Simulation summary

compound, symmetry, method, remark, E_f [eV per atom]
monoclinic aluminum tantalate (AlTaO₄), #14, r2SCAN meta-GGA, -, -3.14
hexagonal Ba-Mg-Ga compound BaMgGa₄, #191, DFT-LDA, doubtful: it includes the strain energy of another functional's geometry, -0.40